Computed values

BaHI in P4/nmm, point defect V_Ba^0, Ba-rich growth conditions by r2SCAN+rVV10 => change in net magnetic moment 0.0 μB
BaMnF4 in Cmc21, neutral Ba vacancy, Ba-rich by r2SCAN+U => change in net magnetic moment 0.0 μB
triclinic WO3 in P-1, point defect V_W^0, W-rich chemical potentials, position 2i, (x, y, z) = (0.24, 0.02, 0.28) by DFT-r2SCAN => change in net magnetic moment 0.0 μB
Sr2ScWO6 in R-3, point defect V_O^0, O-rich growth conditions by r2SCAN+U => change in net magnetic moment 0.0 μB
Ag2CdSiSe4 in I-42m, point defect V_Si^0, Si-rich growth conditions by r2SCAN+rVV10 (remark: ends as Se on Si's site beside a vacancy of Se) => change in net magnetic moment 0.0 μB
SrV4O9 in P4/n, neutral O vacancy, site 8g at 0.01 0.67 0.42, O-rich by r2SCAN+U => change in net magnetic moment 0.0 μB
ZnFeSn2O6 in P1, point defect V_O^0, Wyckoff position 1a at (0.55, 0.4, 0.36), O-rich limit by r2SCAN+U => change in net magnetic moment 0.0 μB
CoMoTeO6 in P21212, neutral Co vacancy, Co-rich by r2SCAN+U+rVV10 => change in net magnetic moment 5 μB
Li2FeF5 in C2/c, point defect V_Li^0, Li-rich growth conditions by r2SCAN+U => change in net magnetic moment 1 μB
Bi5Fe2O12 in C2/m, point defect V_Bi^0, Bi-rich chemical potentials, position 4i, (x, y, z) = (0.31, 0, 0.15) by r2SCAN+U (remark: Another defect let the crystal relax to a form that is 2 meV per atom lower, so the crystal is unstable at 0 K) => change in net magnetic moment 3 μB
tetragonal Ba2CoSi2O7, point defect V_Si^0, Si-rich growth conditions by r2SCAN+U => change in net magnetic moment 0.0 μB
perovskite KNiF3 in Pm-3m, neutral F vacancy, F-rich by r2SCAN+U => change in net magnetic moment 1 μB
Cd2Zn2TeSe3 in C2, point defect V_Zn^0, Zn-rich growth conditions by r2SCAN+rVV10 => change in net magnetic moment 0.0 μB
monoclinic double perovskite Sr2NiTeO6, point defect V_O^0, O-rich chemical potentials, position 4i, (x, y, z) = (0.26, 0, 0.2) by r2SCAN+U => change in net magnetic moment 0.0 μB
SrCrO4 in P2_1/c, point defect V_Sr^0, Sr-rich growth conditions by DFT-r2SCAN => change in net magnetic moment 0.0 μB
Mg2VO4 in I4_1/amd, point defect Vac_O^0, O-rich growth conditions by r2SCAN+U => change in net magnetic moment 2 μB
Ba2ZrSnO6 in Fm-3m, point defect V_Sn^0, Sn-rich growth conditions by DFT-r2SCAN => change in net magnetic moment 0.0 μB